Calculated properties

Task: estimate the r2SCAN + spin-orbit coupling result for monoclinic Ba6TeSe3S2 (space group C2/m).
Answer: energy separation of the spin-split valence bands 0.00 meV, k-linear spin-splitting coefficient of the valence band 0.00 eV Å, CB spin splitting 0.00 meV and conduction-band spin-splitting coefficient α 0.00 eV Å

Task: estimate the r2SCAN + spin-orbit coupling result for K3CeBi3S8 (space group R-3m).
Answer: energy separation of the spin-split valence bands 0.00 meV, k-linear spin-splitting coefficient of the valence band 0.00 eV Å, CB spin splitting 0.00 meV and conduction-band spin-splitting coefficient α 0.00 eV Å

Task: estimate the r2SCAN + spin-orbit coupling result for monoclinic C16H20O2P2 (space group P21/c).
Answer: energy separation of the spin-split valence bands 0.00 meV, k-linear spin-splitting coefficient of the valence band 0.00 eV Å, CB spin splitting 0.00 meV and conduction-band spin-splitting coefficient α 0.00 eV Å

Q: What does r2SCAN + spin-orbit coupling give for monoclinic K2La4Cu4S9 (space group C2/m)?
A: The energy separation of the spin-split valence bands is 0.00 meV, the k-linear spin-splitting coefficient of the valence band is 0.00 eV Å, the CB spin splitting is 0.00 meV and the conduction-band spin-splitting coefficient α is 0.00 eV Å.